DFT results

When amorphous H46B44C10 at 1.953 g/cm³ is calculated with r²SCAN+rVV10 (remark: a learned potential made the glass), the tensile modulus is 213 GPa, the mean coordination is 5.65, the bond length (mean) is 1.715 Å, the formation energy E_f is 0.148 eV per atom and the pressure is 23 GPa.
When amorphous C58H42 at 2.240 g/cm³ is calculated with r²SCAN+rVV10 (remark: a learned potential made the glass), the tensile modulus is 260.607 GPa, the mean coordination is 3.618, the bond length (mean) is 1.492 Å, the formation energy E_f is 0.218 eV per atom and the pressure is 20.014 GPa.